Calculated properties

InLi2SbS4 (P2/m, monoclinic)
functional: r2SCAN meta-GGA
electron density of states mass: 0.51 m_e
effective density of conduction states at 300 K: 9.2e+18 per cm³
distance to the next conduction band: 1.11 eV
hole mass: 0.63 m_e
hole density of states mass: 2.1 m_e
effective density of valence states at 300 K: 7.7e+19 per cm³